{"formula": "FeRu", "sg": "Pm-3m", "xc": "DFT-r2SCAN", "shear modulus [GPa]": 109, "Young's modulus [GPa]": 281}
{"formula": "Ga2SbP", "sg": "I-42d, No. 122", "xc": "r²SCAN+rVV10", "shear modulus [GPa]": 45, "Young's modulus [GPa]": 112}
{"formula": "TaNb2AlB8", "sg": "P6/mmm", "xc": "DFT-r2SCAN", "shear modulus [GPa]": 170, "Young's modulus [GPa]": 419, "Poisson ratio": 0.23, "density [g/cm³]": 7.33, "hydrostatic bulk modulus [GPa]": 258, "universal anisotropy index": 0.67}
{"formula": "HfTaV2Ge2", "sg": "P4mm", "xc": "DFT-r2SCAN", "shear modulus [GPa]": 71.3, "Young's modulus [GPa]": 187, "Poisson ratio": 0.31, "density [g/cm³]": 10.6, "hydrostatic bulk modulus [GPa]": 169, "universal anisotropy index": 5.5}
{"formula": "La4Sn5Si2", "sg": "P2/m, No. 10", "xc": "DFT-r2SCAN", "shear modulus [GPa]": 34.0, "Young's modulus [GPa]": 86.3, "Poisson ratio": 0.27, "density [g/cm³]": 6.48, "hydrostatic bulk modulus [GPa]": 61.7, "universal anisotropy index": 0.36}
{"formula": "TiTa35InSi17C18", "sg": "P3m1", "xc": "DFT-r2SCAN", "shear modulus [GPa]": 117, "Young's modulus [GPa]": 300}
{"formula": "LaCu7O12", "sg": "Im-3", "xc": "DFT-r2SCAN", "shear modulus [GPa]": 95.6, "Young's modulus [GPa]": 248, "Poisson ratio": 0.30, "density [g/cm³]": 6.65, "hydrostatic bulk modulus [GPa]": 202, "universal anisotropy index": 0.02}
{"formula": "Y3CoNi2Al3", "sg": "P-62m, No. 189", "xc": "DFT-r2SCAN", "shear modulus [GPa]": 33, "Young's modulus [GPa]": 89}
{"formula": "Ca14Ti13H2O39", "sg": "Pm", "xc": "DFT-r2SCAN", "shear modulus [GPa]": 77, "Young's modulus [GPa]": 195}
{"formula": "Y4N3S", "sg": "R-3m, No. 166", "xc": "DFT-r2SCAN", "shear modulus [GPa]": 102, "Young's modulus [GPa]": 246, "Poisson ratio": 0.21, "density [g/cm³]": 5.52, "hydrostatic bulk modulus [GPa]": 142, "universal anisotropy index": 0.03}
{"formula": "BaY2O2", "sg": "I4/mmm, No. 139", "xc": "DFT-r2SCAN", "shear modulus [GPa]": 18, "Young's modulus [GPa]": 47}
{"formula": "Y2Ni3Si5", "sg": "Ibam, No. 72", "xc": "DFT-r2SCAN", "shear modulus [GPa]": 83.5, "Young's modulus [GPa]": 210, "Poisson ratio": 0.26, "density [g/cm³]": 5.52, "hydrostatic bulk modulus [GPa]": 143, "universal anisotropy index": 0.19}
{"formula": "BaO3", "sg": "Aea2", "xc": "DFT-r2SCAN", "shear modulus [GPa]": 18, "Young's modulus [GPa]": 49}
{"formula": "Ba3Pd2Zn2", "sg": "Immm, No. 71", "xc": "DFT-r2SCAN", "shear modulus [GPa]": 12.3, "Young's modulus [GPa]": 32.3, "Poisson ratio": 0.31, "density [g/cm³]": 5.96, "hydrostatic bulk modulus [GPa]": 27.3, "universal anisotropy index": 0.66}
{"formula": "SnAs4Se7", "sg": "P-3m1, No. 164", "xc": "r²SCAN+rVV10", "shear modulus [GPa]": 26.0, "Young's modulus [GPa]": 64.3, "Poisson ratio": 0.24, "density [g/cm³]": 5.70, "hydrostatic bulk modulus [GPa]": 36.8, "universal anisotropy index": 1.4}
{"formula": "Mn2Ga2Al2Te7Se", "sg": "Pm, No. 6", "xc": "r²SCAN+rVV10", "shear modulus [GPa]": 17, "Young's modulus [GPa]": 43}